DFT results

- Co3TiS5 in P2_1/c: r2SCAN+rVV10 total magnetic moment per atom 0.00 μB per atom
- BiRuO4 in C2/c: r2SCAN total magnetic moment per atom 0.00 μB per atom
- NaCoNp2O8 in Cmmm: r2SCAN total magnetic moment per atom 0.50 μB per atom
- U2TiS5 in Pnma: r2SCAN total magnetic moment per atom 0.75 μB per atom
- Mn3Zn22 in C2/m: r2SCAN total magnetic moment per atom 0.15 μB per atom
- Ni4Pt2Ge in P1: r2SCAN total magnetic moment per atom 0.35 μB per atom
- Fe5CoPt6 in Immm: r2SCAN total magnetic moment per atom 1.69 μB per atom
- TiO(SO4) in Pnma: HSEsol total magnetic moment per atom 0.00 μB per atom
- GaTi3N4 in P-6m2: r2SCAN total magnetic moment per atom 0.00 μB per atom
- CuIn2PS2 in I-4m2: r2SCAN total magnetic moment per atom 0.00 μB per atom
- Hf5CuZn4 in P4/mmm: r2SCAN total magnetic moment per atom 0.00 μB per atom
- RhTaO4 in Cmmm: r2SCAN total magnetic moment per atom 0.00 μB per atom
- 2H-NbSe2: r2SCAN+rVV10 total magnetic moment per atom 0.29 μB per atom
- SiBC2 in F-43m: r2SCAN total magnetic moment per atom 0.00 μB per atom
- K2EuGeSe5 in P2_1/c: r2SCAN total magnetic moment per atom 0.78 μB per atom
- FeCd2SeTe2 in C2/m: PBEsol total magnetic moment per atom 0.04 μB per atom
- RbSeF6 in R-3m: r2SCAN total magnetic moment per atom 0.00 μB per atom
- Sc2FeGa3 in P6_3/mmc: r2SCAN total magnetic moment per atom 0.00 μB per atom
- Pd2Au3 in Cmcm: r2SCAN total magnetic moment per atom 0.00 μB per atom
- FeZnGe in Pmmm: r2SCAN total magnetic moment per atom 0.00 μB per atom
- cubic perovskite KCoF3: BLYP (remark: in its own antiferromagnetic order) total magnetic moment per atom 0.00 μB per atom
- CoPd5 in P-62m: LDA total magnetic moment per atom 0.64 μB per atom
- NiPt3O6 in Pbam: r2SCAN+U total magnetic moment per atom 0.00 μB per atom
- Ga4VO8 in C2/m: r2SCAN+U total magnetic moment per atom 0.08 μB per atom
- Ru4O9 in C2/c: r2SCAN total magnetic moment per atom 0.00 μB per atom
- Tl3Fe2Cl8 in P-1: r2SCAN+U+rVV10 total magnetic moment per atom 0.69 μB per atom
- PaSc3Ru3 in R3m: r2SCAN total magnetic moment per atom 0.00 μB per atom
- ordered K0.5Na0.5RuO4 in C2/m: r2SCAN total magnetic moment per atom 0.00 μB per atom
- FeN in P4_2/mmc: r2SCAN total magnetic moment per atom 0.00 μB per atom
- TmMnGe in Pnma: r2SCAN (remark: 4f moments left out) total magnetic moment per atom 0.00 μB per atom
- Mn4AuGaC2 in P-6m2: r2SCAN total magnetic moment per atom 0.00 μB per atom
- CaGe2O5 in P-1: r2SCAN+rVV10 total magnetic moment per atom 0.00 μB per atom